Calculated properties

Q: What does DFT-r2SCAN give for monoclinic Na2SrPuS4 in P2/m, #10?
A: The computed minimum direct energy gap is 0.87 eV.

Q: What does DFT-r2SCAN give for trigonal La2TeO6 in P321, #150?
A: The electron effective mass mn* (density of states) is 1.0 mₑ, the effective density of states in the conduction band at 300 K is 2.7e+19 per cm³, the splitting between the lowest and second-lowest conduction bands is 0.17 eV, the hole effective mass mh* is 5.3 mₑ, the mdh* is 4.3 mₑ and the VB effective density of states at 300 K is 2.3e+20 per cm³.

Task: estimate the r2SCAN+rVV10 result for tetragonal La2Pt2Te in I4/mmm, #139.
Answer: DOS(EF) 0.49 per eV per atom

Task: estimate the DFT-r2SCAN result for monoclinic Y2NiSn2 in C2/m, #12.
Answer: nickel electric field gradient (Vzz) -2.09 ×10²¹ V/m², EFG asymmetry (Ni) 0.64, absolute value of the nuclear quadrupole coupling constant of nickel 8.19 MHz and max. NQR freq. (Ni) 4.37 MHz

Q: What does r2SCAN+rVV10 give for P63mc ZnO (0001)A on top of Pnma Ca3SiO (110)?
A: The ideal work of separation (W_sep) is 2.29 J/m^2 and the d_min (film–substrate) is 2.27 angstrom.

Q: What does DFT-r2SCAN give for hexagonal Ta2Co3P in P63/mmc, #194?
A: The ΘCW is 28 K.

Task: estimate the r2SCAN with HSE06 band edges result for N on the Al site (N_Al) in rock-salt AlN (under the most favorable growth conditions for the defect).
Answer: formation energy E_f of the defect with charge +2 for a Fermi level at the top of the valence band 7.07 eV, formation energy E_f of the defect with charge +1 for a Fermi level at the top of the valence band 7.79 eV, formation energy E_f of the defect with charge 0 for a Fermi level at the top of the valence band 9.09 eV, formation energy E_f of the defect with charge -1 for a Fermi level at the top of the valence band 11.29 eV, formation energy E_f of the defect with charge -2 for a Fermi level at the top of the valence band 12.68 eV and formation energy E_f of the defect with charge -3 for a Fermi level at the top of the valence band 15.69 eV

Q: What does r2SCAN+rVV10 give for R-3m KSmS2(10-14) on F-43m GaSb(110)?
A: The ideal work of separation (W_sep) is 0.39 J/m^2, the d_min (film–substrate) is 2.46 angstrom and the dipole potential step across the interface is -1.19 eV.